## CuAu (Pmma, orthorhombic)
DFT-r2SCAN results
lightness (L*): 84
CIELAB a* (+ red, − green): 1
colour coordinate b*: 9
C* (CIELAB color): 9

## EuIr$_{2}$P$_{2}$ (P3$_{2}$21, trigonal)
DFT-r2SCAN results
B/G: 2.74
longitudinal wave velocity: 4.52 km s⁻¹
shear wave velocity: 2.24 km s⁻¹
Debye sound velocity v$_{D}$: 2.51 km s⁻¹
Θ$_{D}$: 284 K
minimum lattice thermal conductivity: 0.72 W/(m K)

## C$_{12}$H$_{9}$O$_{3}$PSe (R3c, rhombohedral)
r2SCAN+rVV10 results
2p-projected electron count per O site in the occupied bands: 4.1
mean energy of the filled oxygen 2p states measured from the valence band edge: -5.75 eV
4p-projected electron count per Se site in the occupied bands: 4.5
mean energy of the filled selenium 4p states measured from the valence band edge: -0.79 eV

## K2PdBr4Cl2 (C2/m)
r2SCAN+rVV10 results
mean atomic volume: 28 Å³/atom

## Rh(111) on AlN(11−20) (wurtzite structure)
r2SCAN+rVV10 with HSE06 band edges results
electron barrier height: 3.19 eV

## YZr$_{5}$In$_{6}$ (001) surface (Immm, orthorhombic), 20.0 Å thick layer
DFT-r2SCAN results
electronic density of states near the Fermi level (within about 0.2 eV): 0.770 states/eV per atom

## GaSF (R3m), sheet, 1 layer
rVV10 results
cleavage energy E$_{cl}$: 0.5 J m-2

## K$_{2}$LiVSe$_{4}$ (Fddd, orthorhombic)
r2SCAN+rVV10 results
principal EFG component V$_{zz}$ at the K site: 0.79 ×10²¹ V/m²
EFG asymmetry parameter η at the K site: 0.42
K quadrupolar coupling magnitude: 1.15 MHz
max. NQR freq. (K): 0.592 MHz
principal EFG component V$_{zz}$ at the Li site: -0.052 ×10²¹ V/m²
EFG asymmetry parameter η at the Li site: 0.43

## LiMgBN$_{2}$ (I-4m2, tetragonal), neutral N vacancy (V$_\text{N}$), in the nitrogen-rich limit
DFT-r2SCAN results
energy of formation: 4.7 eV

## Nb$_{5}$Ru (P4/mmm, tetragonal)
DFT-PBEsol results
remark: without LO-TO splitting
top zone-centre optical mode: 251 cm⁻¹

## Ba$_{2}$Cu$_{2}$ThSe$_{5}$ (C2/m, monoclinic)
DFT-r2SCAN results
ρ: 6.36 g/cm^3
energy above the convex hull of competing phases: -18 meV per atom
cohesive energy E$_{c}$: 4.72 eV per atom

## TbReB$_{4}$ (Pbam, orthorhombic)
DFT-r2SCAN results
Fermi-level density of states: 0.25 per eV per atom